Computed values

In the lab, Zn2SiO4 (willemite, R-3) at ambient pressure shows a band gap of 5.4 eV. With r2SCANh, we obtain for Zn2SiO4 phase II (at 5 GPa) a calculated energy gap of 4.47 eV. With HSE, we obtain for PtK4O4 (space group C2/m) a calculated energy gap of 1.51 eV.